Simulation summary

We ran r²SCAN+rVV10 on tetragonal Cs2RhF5 [P4/mmm, no. 123] and found that its unit cell volume is 168.9 Å³ and its number of formula units Z is 1.